Computed values

Cd1 Mg1 Pd1 Zr1 (F-43m) was studied in PBEsol+DMFT, where its Sommerfeld constant equals 4.340 mJ/(mol K²).